Within PBEsol+D3(BJ), Cd2SiGeN4 (I-4) (1 + 1 superlattice) (remark: doubtful: it includes the strain energy of another functional's geometry) is found to have a ΔE_f of -0.41 eV atom⁻¹.
Within PBEsol, Mg2SiS4 (P-3m1, No. 164) is found to have a ΔE_f of -1.15 eV atom⁻¹.
MnFeF5 (C2/c, No. 15) was studied in r2SCAN+U, where its ΔE_f equals -2.76 eV atom⁻¹.
Within WC, Ag3TlHfS4 (P-43m, No. 215) (remark: doubtful: it includes the strain energy of another functional's geometry) is found to have a ΔE_f of -0.56 eV atom⁻¹.
CaIn2N2 (R-3m) was studied in r²SCAN, where its ΔE_f equals -0.49 eV atom⁻¹.
Within PET-OMat-S (machine-learned potential), SrNiPtGe (P2/c, No. 13) (2/2 SL) is found to have a ΔE_f of -0.58 eV atom⁻¹.
Within r2SCAN+rVV10, SrCaMgSbAs (Cmc21) is found to have a ΔE_f of -1.13 eV atom⁻¹.
Within r²SCAN, Na2Tl7 (P-31m) is found to have a ΔE_f of -0.07 eV atom⁻¹.
Within r2SCAN+rVV10, Sr2IBr3 (R-3m, No. 166) is found to have a ΔE_f of -2.25 eV atom⁻¹.
Sc4LiAg3 (P4/mmm, No. 123) was studied in AM05 (remark: doubtful: it includes the strain energy of another functional's geometry), where its ΔE_f equals -0.17 eV atom⁻¹.
CsBa2Bi4O12 (P4/mmm, No. 123) was studied in r2SCAN+rVV10, where its ΔE_f equals -1.59 eV atom⁻¹.
Within r2SCAN+rVV10, Fr2RbGdCl6 (Fm-3m, No. 225) is found to have a ΔE_f of -2.48 eV atom⁻¹.
ThNi2In (Pmma, No. 51) was studied in r²SCAN, where its ΔE_f equals -0.45 eV atom⁻¹.
Tl2S3 (R-3m, No. 166) was studied in r2SCAN+rVV10, where its ΔE_f equals -0.14 eV atom⁻¹.
Within PET-OMat-S (machine-learned potential), BaSrCdLaTe4 (P2/m) is found to have a ΔE_f of -1.31 eV atom⁻¹.
MgPb2ZnTe4 (I-4) was studied in r²SCAN, where its ΔE_f equals -0.50 eV atom⁻¹.